DFT results

r²SCAN predicts that CaScSn (Pnma) has a total spin moment per formula unit of 1.00 μB.

LDA gives L12 MnNi$_{3}$ (Pm$\bar{3}$m) a magnetic moment of 4.25 μB per formula unit.

vdW-DF gives CuBr$_{2}$ (P$\bar{3}$m1) (remark: another spin order may be lower) a total magnetic moment per formula unit of 1.00 μB.

r2SCAN+rVV10 gives BiRhSe (P2$_{1}$3) a net magnetic moment of 0.00 μB/formula unit.

r²SCAN predicts that Fe$_{3}$Rh$_{4}$Sn (Im$\bar{3}$m) has a magnetic moment of 0.00 μB/formula unit.

r²SCAN predicts that YInO3 (Pnma) has a magnetic moment per formula unit of 0.00 μB.

r²SCAN predicts that UCuP$_{2}$ (P4/nmm) (remark: another spin order may be lower) has a total magnetic moment per formula unit of 2.46 μB.

r²SCAN predicts that BiTaO$_{4}$ (P2/c) has a net magnetic moment per formula unit of 0.00 μB.

PBE gives La$_{2}$VOs$_{2}$B$_{2}$ (C2/c) a total magnetic moment per formula unit of 0.00 μB.

r²SCAN gives K$_{2}$CuAlSb$_{2}$ (Ibam) a magnetic moment per formula unit of 0.00 μB.

r²SCAN gives Mn$_{4}$Si$_{7}$ (P$\bar{4}$c2) a magnetic moment of 0.00 μB per formula unit.

r²SCAN predicts that K$_{2}$BaGe$_{4}$B$_{14}$N$_{14}$ (P3) has a magnetic moment of 0.00 μB per formula unit.

HSE06 predicts that Cs$_{2}$SrF$_{4}$ (I4/mmm) has a magnetic moment per formula unit of 0.00 μB.

HSE06 gives MnV$_{2}$O$_{5}$ (Cmcm) a total spin moment of 0.00 μB per formula unit.

r2SCANh gives KTlBr$_{4}$ (Pnna) a total spin moment of 0.00 μB per formula unit.

r²SCAN predicts that RbNiCrF6 (Imma) (remark: the magnetic order is undecided) has a total magnetic moment of 1.00 μB per formula unit.